Task: estimate the r2SCAN meta-GGA result for BiPt3O6 (Cmmm).
Answer: Drude plasma frequency 2.36 eV, √⟨v_F²⟩ 3.30 ×10⁵ m/s, electrical resistivity times electron MFP 31.4 ×10⁻¹⁶ Ω m², smallest intraband plasma frequency 1.58 eV, largest principal plasma frequency 3.32 eV and ρ_0λ along the best axis 16.7 ×10⁻¹⁶ Ω m²

Q: What does r2SCAN meta-GGA give for Pa2AmO7 (R-3m)?
A: The electron DOS effective mass is 9.2 m_0, the effective conduction band density of states (300 K) is 7e+20 per cm³, the energy separation to the next conduction band of the same spin is 0.88 eV, the effective mass of a hole (m*_h) is 3.3 m_0, the DOS effective mass m*_DOS (holes) is 4.7 m_0 and the valence band effective density of states N_v at 300 K is 2.6e+20 per cm³.

Task: estimate the r2SCAN meta-GGA result for Rb2CrMoN4 (R3).
Answer: energy separation to the next valence band of the same spin 0.25 eV

Q: What does r2SCAN meta-GGA give for Mg2GeSiN4 (Pmn21)?
A: The electron Fröhlich coupling constant is 0.725, the E_b (electron polaron) is 72 meV, the m*_pol (electron) is 0.35 m_0, the Fröhlich electron-phonon coupling parameter for holes is 2.09, the polaronic binding energy of a hole is 211 meV and the mean longitudinal optical phonon energy is 98 meV.

Task: estimate the r²SCAN+U result for LaNiO2(O2) (P-1).
Answer: max. atomic moment 1.02 Bohr magnetons, J_s 0.00 T and FM stabilisation energy against the most favourable competing order -2.4 meV per magnetic atom

Task: estimate the r2SCAN meta-GGA result for La2Ir2Cu (Immm).
Answer: colour parameter L* 75, CIE 1976 a* coordinate 2, CIELAB yellow-blue coordinate b* 0.00 and CIELAB chroma 2

Q: What does r2SCAN meta-GGA give for a neutral Ti vacancy defect in Ba3Ti3O6(BO3)2 (P-62m) (Ti-rich conditions)?
A: The total moment difference (final − initial) is 0.0 Bohr magnetons.

Q: What does HSE06 hybrid DFT give for Pb8SSe7 (P-6m2)?
A: The computed E_g is 1.69 eV.

Q: What does r²SCAN+U give for Al2V2O7 (C2/c)?
A: The avg. Bader charge (Al) is 2.58 e, the avg. Bader charge (V) is 2.18 e and the avg. Bader charge (O) is -1.36 e.

Task: estimate the r²SCAN+U+rVV10 result for Rb3LiMn2Br9 (P-3m1).
Answer: formation enthalpy -1.54 eV/atom

Q: What does r²SCAN+U give for AgCrOF4 (P-1)?
A: The 24 component of the elastic stiffness tensor in Voigt notation is -0.8 GPa, the 25 component of the elastic stiffness tensor in Voigt notation is 1.0 GPa, the 26 component of the elastic stiffness tensor in Voigt notation is -8.0 GPa, the 34 component of the elastic stiffness tensor in Voigt notation is 4.4 GPa, the 35 component of the elastic stiffness tensor in Voigt notation is 8.8 GPa and the 36 component of the elastic stiffness tensor in Voigt notation is -5.2 GPa.

Q: What does r2SCAN meta-GGA give for Au4AlSn (C2/m)?
A: The Drude plasma frequency is 6.54 eV, the √⟨v_F²⟩ is 10.6 ×10⁵ m/s, the electrical resistivity times electron MFP is 12.8 ×10⁻¹⁶ Ω m², the smallest intraband plasma frequency is 5.90 eV, the largest principal plasma frequency is 7.09 eV and the ρ_0λ along the best axis is 11.1 ×10⁻¹⁶ Ω m².

Task: estimate the r2SCAN meta-GGA result for YTi2CoIr (I4mm).
Answer: principal EFG component V_zz at the Y site 5.25 ×10²¹ V/m², electric field gradient asymmetry η at the yttrium nucleus 0.00, principal EFG component V_zz at the Ti site 3.66 ×10²¹ V/m², electric field gradient asymmetry η at the titanium nucleus 0.03, absolute value of eQV_zz/h at the titanium nucleus 21.8 MHz and highest Ti NQR frequency 4.68 MHz

Q: What does r²SCAN+rVV10 give for a film of MoP (0001) (P-6m2) on InSe (0001) (P-6m2)?
A: The shortest interatomic distance across the interface is 2.49 Å and the interface dipole is -0.904 eV.

Task: estimate the r2SCAN meta-GGA result for a TaNi3 contact to SiGe (110).
Answer: energy per unit interface area 0.18 J/m²

Q: What does r²SCAN+rVV10 give for Bi8S3(0001) surface (R-3m)?
A: The γ_surf is 0.26 J/m².